DFT results

According to r2SCAN meta-GGA, RuK2OF4 (Pbam) has a F 2p PDOS per atom integrated over occupied states of 5.6 and a band center ε_2p − E_VBM of occupied F states of -4.40 eV.

At the r2SCAN meta-GGA level, GaPtScGe (Cmc21) shows a Sc 3d PDOS per atom integrated over occupied states of 1.9, a centroid of the occupied Sc 3d PDOS (EF = 0) of -2.64 eV, a Pt 5d PDOS per atom integrated over occupied states of 8.9, a centroid of the occupied Pt 5d PDOS (EF = 0) of -4.55 eV, a Ga 4s PDOS per atom integrated over occupied states of 1.1 and a centroid of the occupied Ga 4s PDOS (EF = 0) of -7.59 eV.

According to r²SCAN+rVV10, C9H6N2OS2 (P-1) has a N 2p PDOS per atom integrated over occupied states of 3.6, a band center ε_2p − E_VBM of occupied N states of -5.32 eV, a S 3p PDOS per atom integrated over occupied states of 4.0 and a band center ε_3p − E_VBM of occupied S states of -2.61 eV.

According to r2SCAN meta-GGA, Al3Cu4Mg2 (Cmce) has a Cu 3d PDOS per atom integrated over occupied states of 9.8, a centroid of the occupied Cu 3d PDOS (EF = 0) of -3.64 eV, an Al 3p PDOS per atom integrated over occupied states of 2.8 and a centroid of the occupied Al 3p PDOS (EF = 0) of -3.38 eV.

At the r2SCAN meta-GGA level, W3Nb13 (Amm2) shows a Nb 4d PDOS per atom integrated over occupied states of 4.2, a centroid of the occupied Nb 4d PDOS (EF = 0) of -1.74 eV, a W 5d PDOS per atom integrated over occupied states of 4.9 and a centroid of the occupied W 5d PDOS (EF = 0) of -2.03 eV.

According to r2SCAN meta-GGA, GaPd4La2Ge3 (P-4m2) has a Ge 4p PDOS per atom integrated over occupied states of 2.8 and a centroid of the occupied Ge 4p PDOS (EF = 0) of -3.03 eV.

According to r2SCAN meta-GGA, double perovskite IrLuBa2O6 has an Ir 5d PDOS per atom integrated over occupied states of 6.3, a centroid of the occupied Ir 5d PDOS (EF = 0) of -4.65 eV, an O 2p PDOS per atom integrated over occupied states of 5.0 and a centroid of the occupied O 2p PDOS (EF = 0) of -3.60 eV.

At the r²SCAN+rVV10 level, C20H20AgF6N4Sb (I-4) shows a F 2p PDOS per atom integrated over occupied states of 5.6 and a band center ε_2p − E_VBM of occupied F states of -4.93 eV.